DFT results

When Np (space group P4/nmm) is calculated with SevenNet-l3i5 (machine-learned potential), the cell volume (4 atoms) is 73.79 Å³.
When Li2Be2PAs (space group P4mm) is calculated with WC, the conventional cell volume is 82.13 Å³ and the number of formula units Z is 1.
We ran GGA-PBEsol on Ru2Ni (space group P63/mmc) and found that its cell volume V is 75.07 Å³ and its number of atoms in the cell is 6.
When LiAgPtCl6 (space group P-31c) is calculated with r²SCAN, the volume of the conventional unit cell (18 atoms) is 396.0 Å³.